Calculated properties

r²SCAN run on CaIrF6 in C2/m, #12 finished: dNN(Ir–F) = 1.92 Å, dNN(Ca–F) = 2.22 Å
r²SCAN run on LaYAgGa in F-43m, #216 finished: dNN(La–Ag) = 3.22 Å, dNN(La–Ga) = 3.22 Å, dNN(Y–Ag) = 3.22 Å
r²SCAN+U run on GaCrF4 in C2/c, #15 finished: dNN(Cr–F) = 1.90 Å, dNN(Ga–F) = 2.22 Å
r²SCAN+rVV10 run on Bi2In2Te5 in P-3m1, #164 finished: dNN(In–Te) = 2.88 Å, dNN(Bi–Te) = 3.11 Å